Calculated properties

1. Rh6ZrSc5 (0 1 0) (Cmmm), 6.7 Å film: HSE06 E_vac − EF 3.97 eV
2. AuOsSc2 (3 1 1) (Fm-3m): r²SCAN E_vac − EF 3.48 eV